{"formula": "orthorhombic LuPd", "sg": "Cmcm, #63", "xc": "r2SCAN+rVV10", "conventional cell volume (8 atoms) [Å³]": 163.8, "volume per atom [Å³]": 20.47}
{"formula": "In2AsSb", "sg": "Pmn21", "xc": "PET-MAD-S 1.6 (machine-learned potential)", "unit-cell volume [Å³]": 252.1, "number of atoms in the cell": 8, "volume per atom [Å³]": 31.51}
{"formula": "monoclinic BaAlSn3", "sg": "C2/m, #12", "xc": "r2SCAN", "conventional cell volume (Z = 4) [Å³]": 624.6}
{"formula": "rhombohedral SrPbU2O8", "sg": "R-3m, #166", "xc": "r2SCAN", "cell volume V (hexagonal axes, 36 atoms) [Å³]": 500.4}
{"formula": "Li3Y2NpSe6", "sg": "C2/m", "xc": "r2SCAN", "cell volume [Å³]": 569.3, "number of formula units Z": 2, "volume per atom [Å³]": 23.72}
{"formula": "double perovskite Sr2CoNbO6", "sg": "Fm-3m, #225", "xc": "r2SCAN+U", "volume of the conventional unit cell (40 atoms) [Å³]": 469.2, "volume per atom [Å³]": 11.73}
{"formula": "cubic SrCaTi2O6", "sg": "Fm-3m, #225", "xc": "r2SCAN", "unit cell volume [Å³]": 467.4, "number of atoms in the cell": 40, "volume per atom [Å³]": 11.68}
{"formula": "MgSc2HfO6", "sg": "R-3", "xc": "PBEsol", "volume of the unit cell (hexagonal axes) [Å³]": 360.7, "number of formula units Z": 3, "volume per atom [Å³]": 12.02}
{"formula": "tetragonal NbPd", "sg": "P4/nmm, #129", "xc": "MS-PBEl", "cell volume V [Å³]": 65.64, "number of atoms in the cell": 4}
{"formula": "Tl2Mo3Te3", "sg": "Cmcm", "xc": "r2SCAN+rVV10", "cell volume (32 atoms) [Å³]": 840.6}
{"formula": "Pd8In2Sb", "sg": "C2/m", "xc": "r2SCAN", "unit-cell volume [Å³]": 359.9, "number of formula units Z": 2}
{"formula": "tetragonal TiPdAg2", "sg": "P4mm, #99", "xc": "r2SCAN", "unit cell volume (4 atoms) [Å³]": 66.04, "volume per atom [Å³]": 16.51}
{"formula": "orthorhombic ZrTiPdPtSi2", "sg": "I2_12_12_1, #24", "xc": "PBEsol", "cell volume [Å³]": 419.9, "number of formula units Z": 4}
{"formula": "tetragonal HfTi3Zn2", "sg": "P4mm, #99", "xc": "r2SCAN+SOC", "conventional cell volume [Å³]": 101.5, "number of formula units Z": 1}
{"formula": "cubic MgRuAgSi", "sg": "F-43m, #216", "xc": "SevenNet-0 (machine-learned potential)", "cell volume V [Å³]": 237.1, "number of atoms in the cell": 16}
{"formula": "scheelite-type strontium molybdate(VI)", "xc": "PBE", "unit cell volume [Å³]": 363.9, "number of atoms in the cell": 24}
{"formula": "Cu5Ge2", "sg": "R-3m", "xc": "r2SCAN", "unit cell volume (hexagonal axes) [Å³]": 283.3, "number of formula units Z": 3, "volume per atom [Å³]": 13.49}
{"formula": "orthorhombic Pb2ZrSnO6", "sg": "Amm2, #38", "xc": "PBEsol", "unit-cell volume [Å³]": 281.3, "number of formula units Z": 2}
{"formula": "Ca2MgO3", "sg": "Immm", "xc": "HSE06", "conventional cell volume (12 atoms) [Å³]": 148.2, "volume per atom [Å³]": 12.35}
{"formula": "NbSi2N4", "sg": "P63/mmc", "xc": "r2SCAN", "volume of the unit cell (14 atoms) [Å³]": 151.3, "volume per atom [Å³]": 10.81}
{"formula": "cubic SrCaRuH6", "sg": "F-43m, #216", "xc": "rMS-RPBEl", "unit cell volume (Z = 4) [Å³]": 421.4}
{"formula": "monoclinic HfNb2MoN4", "sg": "P2/m, #10", "xc": "PBEsol", "volume of the conventional unit cell [Å³]": 85.12, "number of formula units Z": 1}
{"formula": "trigonal CrNiO2", "sg": "P3m1, #156", "xc": "PBE", "unit cell volume (Z = 3) [Å³]": 118.0}
{"formula": "orthorhombic neodymium dioxymonocarbonate", "sg": "Cmcm, #63", "xc": "r2SCAN", "unit cell volume (32 atoms) [Å³]": 435.2}
{"formula": "tetragonal HfIr", "sg": "P4/mmm, #123", "xc": "LDA", "conventional cell volume (2 atoms) [Å³]": 33.00}
{"formula": "ZnHfF6", "sg": "P-31c", "xc": "PBEsol", "unit cell volume [Å³]": 223.1, "number of formula units Z": 2}
{"formula": "orthorhombic CmPtAl", "sg": "Pnma, #62", "xc": "PBE", "conventional cell volume (12 atoms) [Å³]": 245.3, "volume per atom [Å³]": 20.44}
{"formula": "La2MnZnAs2S2", "sg": "P-4m2", "xc": "PBEsol", "unit cell volume [Å³]": 175.9, "number of formula units Z": 1, "volume per atom [Å³]": 21.99}
{"formula": "rhombohedral As2FeGaO6", "sg": "R3m, #160", "xc": "PBE", "remark": "not the ground state", "unit cell volume (hexagonal axes, Z = 3) [Å³]": 402.0}
{"formula": "tetragonal Pt3Ni3Pb2", "sg": "P-4m2, #115", "xc": "PBEsol", "unit cell volume [Å³]": 121.3, "number of atoms in the cell": 8, "volume per atom [Å³]": 15.17}
{"formula": "Ti7O9N2", "sg": "C2/m", "xc": "r2SCAN", "unit cell volume (36 atoms) [Å³]": 389.9, "volume per atom [Å³]": 10.83}
{"formula": "orthorhombic WRh2", "sg": "Immm, #71", "xc": "HSE06", "volume of the conventional unit cell (Z = 2) [Å³]": 84.93}